DFT results

ScSe2 (C2/m, No. 12), conduction electrons
functional: HSE06+SOC
600 K Seebeck coefficient when doped to 1e+18 carriers per cubic centimeter: -565 μV/K
600 K Seebeck coefficient when doped to 1e+19 carriers per cubic centimeter: -368 μV/K
600 K Seebeck coefficient when doped to 1e+20 carriers per cubic centimeter: -184 μV/K
600 K Seebeck coefficient when doped to 1e+21 carriers per cubic centimeter: -59 μV/K

Zn2Ge3O8 (C2/m, No. 12), conduction electrons
functional: r²SCAN+SOC
600 K Seebeck coefficient when doped to 1e+18 carriers per cubic centimeter: -425 μV/K
600 K Seebeck coefficient when doped to 1e+19 carriers per cubic centimeter: -233 μV/K
600 K Seebeck coefficient when doped to 1e+20 carriers per cubic centimeter: -81 μV/K

Ba4OCl6 (P63mc, No. 186), conduction electrons
functional: HSE06+SOC
600 K Seebeck coefficient when doped to 1e+18 carriers per cubic centimeter: -498 μV/K
600 K Seebeck coefficient when doped to 1e+19 carriers per cubic centimeter: -304 μV/K
600 K Seebeck coefficient when doped to 1e+20 carriers per cubic centimeter: -147 μV/K
600 K Seebeck coefficient when doped to 1e+21 carriers per cubic centimeter: -91 μV/K

Cd2V2O7 (C2/m, No. 12), hole transport
functional: r²SCAN+SOC
600 K Seebeck coefficient when doped to 1e+18 carriers per cubic centimeter: 761 μV/K
600 K Seebeck coefficient when doped to 1e+19 carriers per cubic centimeter: 563 μV/K
600 K Seebeck coefficient when doped to 1e+20 carriers per cubic centimeter: 367 μV/K
600 K Seebeck coefficient when doped to 1e+21 carriers per cubic centimeter: 186 μV/K

LiTlHPO3 (C2, No. 5), conduction electrons
functional: HSE06+SOC
600 K Seebeck coefficient when doped to 1e+18 carriers per cubic centimeter: -755 μV/K
600 K Seebeck coefficient when doped to 1e+19 carriers per cubic centimeter: -557 μV/K
600 K Seebeck coefficient when doped to 1e+20 carriers per cubic centimeter: -359 μV/K
600 K Seebeck coefficient when doped to 1e+21 carriers per cubic centimeter: -164 μV/K

GeAsP (P21, No. 4), hole transport
functional: r²SCAN+SOC
remark: The undoped crystal's own electrons and holes change the coefficient by 10 μV/K or more up to 10¹⁸ per cm³ at 900 K, and the second set's often at heavier doping and lower temperature too. Those values hang on the gap, and on giving electrons and holes the same relaxation time. r2SCAN usually makes a gap too narrow. HSE06 gives these bands a gap of 1.42 eV
600 K Seebeck coefficient when doped to 1e+18 carriers per cubic centimeter: 648 μV/K
600 K Seebeck coefficient when doped to 1e+19 carriers per cubic centimeter: 450 μV/K
600 K Seebeck coefficient when doped to 1e+20 carriers per cubic centimeter: 260 μV/K
600 K Seebeck coefficient when doped to 1e+21 carriers per cubic centimeter: 102 μV/K

AgScSe2 (P-3m1), holes
functional: HSE06+SOC
600 K Seebeck coefficient when doped to 1e+18 carriers per cubic centimeter: 462 μV/K
600 K Seebeck coefficient when doped to 1e+19 carriers per cubic centimeter: 273 μV/K
600 K Seebeck coefficient when doped to 1e+20 carriers per cubic centimeter: 147 μV/K
600 K Seebeck coefficient when doped to 1e+21 carriers per cubic centimeter: 110 μV/K

Bi4SnTe7 (P-3m1), electrons
functional: r²SCAN+SOC
remark: The undoped crystal's own electrons and holes change the coefficient by 10 μV/K or more up to 10¹⁹ per cm³ at 300 K, up to 10²⁰ at 600 K and up to 10²⁰ at 900 K, and the second set's often at heavier doping and lower temperature too. Those values, of which some even have their sign reversed, hang on the gap, and on giving electrons and holes the same relaxation time. r2SCAN usually makes a gap too narrow. HSE06 gives these bands a gap of 0.06 eV
600 K Seebeck coefficient when doped to 1e+20 carriers per cubic centimeter: -92 μV/K

MgB9N (R-3m), electrons
functional: HSE06+SOC
600 K Seebeck coefficient when doped to 1e+18 carriers per cubic centimeter: -580 μV/K
600 K Seebeck coefficient when doped to 1e+19 carriers per cubic centimeter: -383 μV/K
600 K Seebeck coefficient when doped to 1e+20 carriers per cubic centimeter: -199 μV/K
600 K Seebeck coefficient when doped to 1e+21 carriers per cubic centimeter: -81 μV/K

Ba2Ag2ZnO2Se2 (Cmce, No. 64), conduction electrons
functional: r²SCAN+SOC
600 K Seebeck coefficient when doped to 1e+18 carriers per cubic centimeter: -423 μV/K
600 K Seebeck coefficient when doped to 1e+19 carriers per cubic centimeter: -232 μV/K
600 K Seebeck coefficient when doped to 1e+20 carriers per cubic centimeter: -83 μV/K

cubic AgNbO3, hole transport
functional: HSE06+SOC
600 K Seebeck coefficient when doped to 1e+18 carriers per cubic centimeter: 778 μV/K
600 K Seebeck coefficient when doped to 1e+19 carriers per cubic centimeter: 580 μV/K
600 K Seebeck coefficient when doped to 1e+20 carriers per cubic centimeter: 384 μV/K
600 K Seebeck coefficient when doped to 1e+21 carriers per cubic centimeter: 207 μV/K

Ba2LaInO5 (Cmc21), holes
functional: r²SCAN+SOC
600 K Seebeck coefficient when doped to 1e+18 carriers per cubic centimeter: 757 μV/K
600 K Seebeck coefficient when doped to 1e+19 carriers per cubic centimeter: 559 μV/K
600 K Seebeck coefficient when doped to 1e+20 carriers per cubic centimeter: 361 μV/K
600 K Seebeck coefficient when doped to 1e+21 carriers per cubic centimeter: 168 μV/K